First-principles data

Calculations on Mo$_{2}$Al$_{3}$ [I4/mmm] with TM yield a density of electronic states g(E) within roughly 0.2 eV on either side of the Fermi level of 0.528 states/eV per atom. Calculations on GeNb$_{3}$C$_{3}$Sn [Pmm2] ((001) plane strained biaxially by +1%) with DFT (LDA) yield a density of electronic states g(E) within roughly 0.2 eV on either side of the Fermi level of 0.511 states/eV per atom. With hybrid DFT (HSE06), we obtain for Hf$_{4}$Si$_{2}$CN [P-3m1] a density of electronic states g(E) within roughly 0.2 eV on either side of the Fermi level of 0.287 states/eV per atom, a G$_{VRH}$ of 113.9 GPa, a Hill Young's modulus E$_{H}$ of 282.8 GPa, a c$_{11}$ of 296.4 GPa, a c$_{12}$ of 103.3 GPa and a c$_{13}$ of 127.9 GPa. With hybrid DFT (HSE06), we obtain for Ti$_{3}$Mo$_{2}$Pt [P4/mmm] a density of electronic states g(E) within roughly 0.2 eV on either side of the Fermi level of 0.814 states/eV per atom, a c$_{11}$ of 269.5 GPa, a c$_{12}$ of 176.4 GPa, a c$_{13}$ of 145.8 GPa, a c$_{33}$ of 312.2 GPa and a c$_{44}$ of -9.09 GPa. Calculations on Fe$_{3}$Pt$_{2}$Pd$_{3}$ [P-4m2] ((001) plane strained biaxially by +1.5%) with DFT (PBEsol) yield a density of electronic states g(E) within roughly 0.2 eV on either side of the Fermi level of 0.938 states/eV per atom, a spin polarisation in the vicinity of the Fermi level of -45.61 %, a largest single-site spin moment (m$_{max}$) of 3.017 μB, an E$_{strain}$ of 4.576 meV per atom and an average in-plane normal stress (+ tensile, − compressive) of 3.374 GPa. With hybrid DFT (HSE06), we obtain for a (10-10)-oriented Mg$_{6}$ZnIn$_{2}$ surface [P-62m] (d$_{slab}$ = 7.0 Å) a density of electronic states g(E) within roughly 0.2 eV on either side of the Fermi level of 0.369 states/eV per atom. With WC, we obtain for NbTi$_{2}$SiC$_{4}$ [P3m1] a density of electronic states g(E) within roughly 0.2 eV on either side of the Fermi level of 0.458 states/eV per atom. Calculations on Zr6IrSb2 [P-62m] with DFT (r2SCAN) yield a density of electronic states g(E) within roughly 0.2 eV on either side of the Fermi level of 0.674 states/eV per atom. Calculations on BaZnCdGa$_{2}$ [Imm2] with DFT (r2SCAN) yield a density of electronic states g(E) within roughly 0.2 eV on either side of the Fermi level of 0.388 states/eV per atom, a G$_{VRH}$ of 30.55 GPa, a Hill Young's modulus E$_{H}$ of 75.94 GPa, a Hill-averaged Poisson ratio of 0.243, an aggregate compressional wave velocity V$_{P}$ of 3.746 km/s and a transverse wave speed c$_{T}$ in a polycrystalline solid of 2.183 km/s. With DFT (r2SCAN), we obtain for 2H-TaSe2 [P63/mmc] (+2.4% uniaxial strain along [1-100]) a density of electronic states g(E) within roughly 0.2 eV on either side of the Fermi level of 0.788 states/eV per atom. Calculations on RbInTe [Cmcm] (in the unit cell of KInTe) with optB88-vdW yield a density of electronic states g(E) within roughly 0.2 eV on either side of the Fermi level of 0.077 states/eV per atom. With DFT (r2SCAN), we obtain for FeCo$_{8}$ [I4/mmm] (under uniaxial strain of +1.6% in the [100] direction) a density of electronic states g(E) within roughly 0.2 eV on either side of the Fermi level of 0.692 states/eV per atom, a spin polarisation in the vicinity of the Fermi level of -64.43 % and a largest single-site spin moment (m$_{max}$) of 2.825 μB. Calculations on CaPd$_{2}$Sn [R-3m] with DFT (PBEsol) yield a density of electronic states g(E) within roughly 0.2 eV on either side of the Fermi level of 0.487 states/eV per atom, an average Fermi velocity of 7.131 10⁵ m/s, a G$_{VRH}$ of 30.66 GPa, a Hill Young's modulus E$_{H}$ of 76.46 GPa, a c$_{11}$ of 167.2 GPa and a c$_{12}$ of 79.41 GPa. Calculations on SbSO [I4/mmm] (-2% uniaxial strain along [110]) with AM05 yield a density of electronic states g(E) within roughly 0.2 eV on either side of the Fermi level of 0.094 states/eV per atom, an E$_{strain}$ of 3.945 meV per atom and a uniaxial tensile stress (negative in compression) of -3.914 GPa. With DFT (r2SCAN), we obtain for Fe$_{3}$B$_{2}$ [P4/mbm] (at 6 gigapascals) a density of electronic states g(E) within roughly 0.2 eV on either side of the Fermi level of 0.416 states/eV per atom, a spin polarisation in the vicinity of the Fermi level of -22.66 % and a largest single-site spin moment (m$_{max}$) of 2.537 μB. Calculations on CoB [I4$_{1}$/amd] ((001) plane strained biaxially by -0.5%) with DFT (r2SCAN) (remark: doubtful: the average over energy may be far from the value at the Fermi level itself, and can even change the other way) yield a density of electronic states g(E) within roughly 0.2 eV on either side of the Fermi level of 0.631 states/eV per atom. With HISS, we obtain for Hf$_{2}$ZrVN$_{4}$ [Pmmm] (at 12 gigapascals) a density of electronic states g(E) within roughly 0.2 eV on either side of the Fermi level of 0.185 states/eV per atom, a spin polarisation in the vicinity of the Fermi level of -4.73 % and a largest single-site spin moment (m$_{max}$) of 2.168 μB. With DFT (r2SCAN), we obtain for a (110)-oriented Mn$_{2}$IrSi surface [F-43m] (d$_{slab}$ = 4.1 Å) a density of electronic states g(E) within roughly 0.2 eV on either side of the Fermi level of 0.593 states/eV per atom, a spin polarisation in the vicinity of the Fermi level of -40.34 % and a largest single-site spin moment (m$_{max}$) of 4.216 μB. Calculations on Fe$_{5}$Al$_{3}$ [Im-3m] (ε$_{biax}$ = +2% in the (001) plane, all other strains zero) with HSEsol yield a density of electronic states g(E) within roughly 0.2 eV on either side of the Fermi level of 0.252 states/eV per atom, a spin polarisation in the vicinity of the Fermi level of -8.72 % and a largest single-site spin moment (m$_{max}$) of 3.040 μB. Calculations on WAl3 [Pm-3m] with WC yield a density of electronic states g(E) within roughly 0.2 eV on either side of the Fermi level of 0.767 states/eV per atom and an average Fermi velocity of 4.122 10⁵ m/s. With WC, we obtain for NbAu$_{2}$ [P6/mmm] ((11-20) plane strained biaxially by -4.5%) a density of electronic states g(E) within roughly 0.2 eV on either side of the Fermi level of 0.313 states/eV per atom. With hybrid DFT (HSE06), we obtain for NiAs-type BeTe [P63/mmc] (at 5 GPa) a density of electronic states g(E) within roughly 0.2 eV on either side of the Fermi level of 0.096 states/eV per atom. With PBEsol+SOC, we obtain for FeCoNi [I4mm] a density of electronic states g(E) within roughly 0.2 eV on either side of the Fermi level of 1.134 states/eV per atom, a largest single-site spin moment (m$_{max}$) of 2.507 μB and a maximum on-site orbital magnetic moment (absolute value) of 0.083 μB. Calculations on NbPt$_{3}$ [Pm-3m] ((001) plane strained biaxially by +0.5%) with DFT (PBEsol) yield a density of electronic states g(E) within roughly 0.2 eV on either side of the Fermi level of 1.347 states/eV per atom, an average Fermi velocity of 2.389 10⁵ m/s, an E$_{strain}$ of 0.797 meV per atom and an average in-plane normal stress (+ tensile, − compressive) of 1.629 GPa.